Calculations on triclinic CaAu₆Al₃ (P1, no. 1) with DFT-r2SCAN yield a volume of 19.2 Å3/atom.
Calculations on trigonal GeSn₆C (P3m1, no. 156) (+1.2% biaxial strain in the (0001) plane) with DFT-HSE06 yield a volume of 29.0 Å3/atom.